Simulation summary

r²SCAN + spin-orbit coupling run on Ba3Bi2Te2S4 in R-3m (remark: The undoped crystal's own electrons and holes change the coefficient by 10 μV/K or more up to 10¹⁸ per cm³ at 300 K, up to 10¹⁹ at 600 K and up to 10²⁰ at 900 K, and the second set's often at heavier doping and lower temperature too. Those values, of which some even have their sign reversed, hang on the gap, and on giving electrons and holes the same relaxation time. r2SCAN usually makes a gap too narrow. HSE06 gives these bands a gap of 0.33 eV) finished: undoped Seebeck coefficient (a, 300 K) = -193 μV/K, undoped Seebeck coefficient (a, 600 K) = -145 μV/K, undoped Seebeck coefficient (a, 900 K) = -126 μV/K
r²SCAN + spin-orbit coupling run on InMo3Se3 in P63/m (remark: The undoped crystal's own electrons and holes change the coefficient by 10 μV/K or more up to 10²⁰ per cm³ at 300 K, up to 10²⁰ at 600 K and up to 10²⁰ at 900 K, and the second set's often at heavier doping and lower temperature too. Those values, of which some even have their sign reversed, hang on the overlap, and on giving electrons and holes the same relaxation time. r2SCAN can close a real gap. HSE06 gives these bands no gap) finished: undoped Seebeck coefficient (900 K) = -3 μV/K
r²SCAN + spin-orbit coupling run on WMoSeS3 in P3m1 (remark: The undoped crystal's own electrons and holes change the coefficient by 10 μV/K or more up to 10¹⁹ per cm³ at 900 K, and the second set's often at heavier doping and lower temperature too. Those values hang on the gap, and on giving electrons and holes the same relaxation time. r2SCAN usually makes a gap too narrow. HSE06 gives these bands a gap of 1.08 eV) finished: undoped Seebeck coefficient (a, 600 K) = -129 μV/K, undoped Seebeck coefficient (a, 900 K) = -83 μV/K
r²SCAN + spin-orbit coupling run on Ag2Sc2ZrS6 in P-31m (remark: The undoped crystal's own electrons and holes change the coefficient by 10 μV/K or more up to 10¹⁸ per cm³ at 900 K, and the second set's often at heavier doping and lower temperature too. Those values hang on the gap, and on giving electrons and holes the same relaxation time. r2SCAN usually makes a gap too narrow. HSE06 gives these bands a gap of 1.69 eV) finished: undoped Seebeck coefficient (a, 600 K) = -132 μV/K, undoped Seebeck coefficient (a, 900 K) = -77 μV/K, undoped Seebeck coefficient (c, 600 K) = 528 μV/K, undoped Seebeck coefficient (c, 900 K) = 425 μV/K
r²SCAN + spin-orbit coupling run on ordered Ga0.75Al0.25Sb in P-43m (remark: The undoped crystal's own electrons and holes change the coefficient by 10 μV/K or more up to 10¹⁸ per cm³ at 600 K and up to 10¹⁹ at 900 K, and the second set's often at heavier doping and lower temperature too. Those values, of which some even have their sign reversed, hang on the gap, and on giving electrons and holes the same relaxation time. r2SCAN usually makes a gap too narrow. HSE06 gives these bands a gap of 0.83 eV) finished: undoped Seebeck coefficient (300 K) = -308 μV/K, undoped Seebeck coefficient (600 K) = -198 μV/K, undoped Seebeck coefficient (900 K) = -156 μV/K
r²SCAN + spin-orbit coupling run on AgCuIn2Te4 in I-42m (remark: The undoped crystal's own electrons and holes change the coefficient by 10 μV/K or more up to 10¹⁸ per cm³ at 300 K, up to 10¹⁹ at 600 K and up to 10²⁰ at 900 K, and the second set's often at heavier doping and lower temperature too. Those values, of which some even have their sign reversed, hang on the gap, and on giving electrons and holes the same relaxation time. r2SCAN usually makes a gap too narrow. HSE06 gives these bands a gap of 0.52 eV) finished: undoped Seebeck coefficient (a, 300 K) = -148 μV/K, undoped Seebeck coefficient (a, 600 K) = -135 μV/K, undoped Seebeck coefficient (a, 900 K) = -122 μV/K, undoped Seebeck coefficient (c, 300 K) = -143 μV/K, undoped Seebeck coefficient (c, 600 K) = -118 μV/K, undoped Seebeck coefficient (c, 900 K) = -103 μV/K
r²SCAN + spin-orbit coupling run on La2Ru3Ge5 in Ibam (remark: The undoped crystal's own electrons and holes change the coefficient by 10 μV/K or more up to 10²¹ per cm³ at 300 K, up to 10²¹ at 600 K and up to 10²¹ at 900 K, and the second set's often at heavier doping and lower temperature too. Those values hang on the overlap, and on giving electrons and holes the same relaxation time. HSE06 gives these bands no gap) finished: undoped Seebeck coefficient (300 K) = 21 μV/K, undoped Seebeck coefficient (600 K) = 5 μV/K, undoped Seebeck coefficient (900 K) = 1 μV/K
HSE06 + spin-orbit coupling run on Bi3ScO7 in C2221 finished: undoped Seebeck coefficient (300 K) = -157 μV/K, undoped Seebeck coefficient (600 K) = -90 μV/K, undoped Seebeck coefficient (900 K) = -54 μV/K
HSE06 + spin-orbit coupling run on ScIrSi in Pnma finished: undoped Seebeck coefficient (a, 300 K) = -53 μV/K, undoped Seebeck coefficient (a, 600 K) = -90 μV/K, undoped Seebeck coefficient (a, 900 K) = -117 μV/K, undoped Seebeck coefficient (b, 300 K) = -29 μV/K, undoped Seebeck coefficient (b, 600 K) = -42 μV/K, undoped Seebeck coefficient (b, 900 K) = -44 μV/K
r²SCAN + spin-orbit coupling run on Aurivillius-phase barium bismuth niobate finished: undoped Seebeck coefficient (900 K) = -819 μV/K
HSE06 + spin-orbit coupling run on cadmium tetraphosphide in P21/c finished: undoped Seebeck coefficient (600 K) = 266 μV/K, undoped Seebeck coefficient (900 K) = 187 μV/K
HSE06 + spin-orbit coupling run on Ag2GeTe3 in Cmc21 finished: undoped Seebeck coefficient (c, 300 K) = -395 μV/K, undoped Seebeck coefficient (c, 600 K) = -140 μV/K, undoped Seebeck coefficient (c, 900 K) = 11 μV/K
HSE06 + spin-orbit coupling run on Hg3BeS4 in I-42m finished: undoped Seebeck coefficient (900 K) = -520 μV/K
HSE06 + spin-orbit coupling run on Cd2Ge2As3P in C2 finished: undoped Seebeck coefficient (600 K) = -470 μV/K, undoped Seebeck coefficient (900 K) = -321 μV/K
r²SCAN + spin-orbit coupling run on TlYS2 in R-3m finished: undoped Seebeck coefficient (900 K) = 396 μV/K
HSE06 + spin-orbit coupling run on CoAs2 in P21/c finished: undoped Seebeck coefficient (300 K) = 108 μV/K, undoped Seebeck coefficient (600 K) = 50 μV/K, undoped Seebeck coefficient (900 K) = 27 μV/K